| Compound | Space group | Theory | Resistivity times mean free path along worst axis [×10⁻¹⁶ Ω m²] |
|---|---|---|---|
| Bi4Sc2Sr3 | No. 12 | r2SCAN+rVV10 | 273 |
| NiAs-type platinum monobismuthide | - | r²SCAN | 12.4 |